Pd3Ni3Ag2AuIn6 (space group R3) by r2SCAN → unit cell volume (hexagonal axes) 811.6 Å³, number of atoms in the cell 45
CuS (space group P63mc) by PBEsol → unit cell volume (4 atoms) 67.09 Å³
ThSi (space group Fm-3m) by r2SCAN → volume of the conventional unit cell (Z = 4) 221.7 Å³
ordered Cd0.5Zn0.5O (space group P3m1) by PBE → cell volume V 57.86 Å³, number of atoms in the cell 4, volume per atom 14.46 Å³
HfScPdAu3 (space group Imm2) by HISS → unit cell volume (Z = 4) 428.5 Å³
CoPd3Zn4 (space group I4/mmm) by r2SCAN → unit cell volume 217.9 Å³, number of atoms in the cell 16
NaZnCdAlSe3S (space group P1) by r2SCAN → cell volume (8 atoms) 200.1 Å³
ordered RbNaSe1.5S1.5 (space group Cm) by PBE → volume of the unit cell 588.1 Å³, number of atoms in the cell 20, volume per atom 29.40 Å³
Ta2Sn (space group P63/mmc) by PBEsol → unit-cell volume 111.2 Å³, number of atoms in the cell 6
CsNaF2 (space group R-3m) by PET-MAD-S 1.6+D3(BJ) (machine-learned potential) → unit-cell volume (hexagonal axes) 222.8 Å³, number of atoms in the cell 12, volume per atom 18.57 Å³
K3La(O2)3 (space group P213) by HSEsol → unit cell volume (40 atoms) 615.6 Å³
CoGe2 (space group I4/mcm) by r2SCAN → unit cell volume 164.1 Å³, number of formula units Z 4
TlBiCdCl6 (space group P-31c) by r²SCAN+rVV10 → unit cell volume (Z = 2) 557.3 Å³
Ti2AlC MAX phase (space group P63/mmc) by PBE+D3 → volume of the conventional unit cell 107.8 Å³, number of formula units Z 2
W4PdGaS8 (space group F-43m) by r2SCAN → unit cell volume (Z = 4) 1021 Å³
SiPN3 (space group P21) by r²SCAN+rVV10 → volume of the unit cell (Z = 2) 111.1 Å³